DFT results

BaDyFe4O7 [P1], at 300 K / r2SCAN+U / third- to second-order force ratio F_3/F_2 in percent at classical thermal displacements: 22 / percentage share of four-phonon interactions in the scattering of heat-conducting phonons: 18 / off-diagonal contribution to lattice thermal conductivity in percent: 35
TaO2I [Cmcm, No. 63], calculated at 300 K / r2SCAN+rVV10 / third- to second-order force ratio F_3/F_2 in percent at classical thermal displacements: 14 / percentage share of four-phonon interactions in the scattering of heat-conducting phonons: 12 / off-diagonal contribution to lattice thermal conductivity in percent: 1
BaPdO3 [P63cm, No. 185], calculated at 600 K / DFT-r2SCAN / third- to second-order force ratio F_3/F_2 in percent at classical thermal displacements: 21 / percentage share of four-phonon interactions in the scattering of heat-conducting phonons: 10 / off-diagonal contribution to lattice thermal conductivity in percent: 8
La4MnOS6 [P63mc, No. 186], calculated at 300 K / DFT-r2SCAN / third- to second-order force ratio F_3/F_2 in percent at classical thermal displacements: 16 / percentage share of four-phonon interactions in the scattering of heat-conducting phonons: 23 / off-diagonal contribution to lattice thermal conductivity in percent: 52